Computed values

Compound & Symmetry & Functional & Remark & Result \\
\hline
Eu$_{2}$ZnSi$_{3}$ & P6/mmm, No. 191 & r²SCAN & - & unit cell volume 256.2 Å³; number of atoms in the cell 12; volume per atom 21.35 Å³ \\
TiCoSn & Pnma & GGA-PBEsol & - & unit cell volume (Z = 4) 197.9 Å³; volume per atom 16.49 Å³ \\
FeGeNi4O8 & F-43m & GGA-PBE & not the ground state & unit cell volume (Z = 4) 575.4 Å³ \\
TlGaTe$_{2}$ & I4/mcm, No. 140 & r²SCAN+rVV10 & - & unit cell volume 489.9 Å³; number of atoms in the cell 16; volume per atom 30.62 Å³ \\
Y$_{2}$CN$_{2}$O$_{2}$ & P6$_{3}$/mmc, No. 194 & r²SCAN & - & unit cell volume 194.9 Å³; number of formula units Z 2; volume per atom 13.92 Å³ \\
Fe$_{5}$GeSi$_{2}$ & Pbam, No. 55 & GGA-PBE & - & unit cell volume 179.4 Å³; number of atoms in the cell 16 \\
AgScSe2 & P42/m & OFR2 & - & unit cell volume (8 atoms) 236.4 Å³ \\
Ti7Sn3H2 & Cmmm & GGA-PBEsol & - & unit cell volume 355.0 Å³; number of formula units Z 2 \\
SiSSe & Ima2, No. 46 & optB88-vdW & - & unit cell volume (12 atoms) 318.9 Å³ \\
SrAu$_{2}$Al$_{3}$ & P6/mmm, No. 191 & GGA-PBEsol & - & unit cell volume (6 atoms) 117.7 Å³; volume per atom 19.62 Å³ \\
Sn$_{3}$GeSi$_{2}$N$_{8}$ & Pm, No. 6 & GGA-PBEsol & - & unit cell volume 188.0 Å³; number of atoms in the cell 14; volume per atom 13.43 Å³ \\
AlMn & Pm$\bar{3}$m, No. 221 & GGA-PBEsol & - & unit cell volume 24.76 Å³; number of atoms in the cell 2; volume per atom 12.38 Å³ \\
LiCrTc$_{2}$O$_{6}$ & R3, No. 146 & r²SCAN+U & - & unit cell volume (hexagonal axes, 30 atoms) 305.7 Å³ \\
BaAu$_{2}$SnTe$_{2}$Se$_{2}$ & C2, No. 5 & BEEF-vdW & - & unit cell volume (Z = 2) 552.9 Å³; volume per atom 34.56 Å³ \\
YCu$_{2}$Sn & Fm$\bar{3}$m, No. 225 & r²SCAN & - & unit cell volume 286.6 Å³; number of formula units Z 4 \\
InGaAlSe3 & Cm & PET-OMat-S+D3(BJ) (machine-learned potential) & - & unit cell volume (Z = 4) 625.3 Å³; volume per atom 26.05 Å³ \\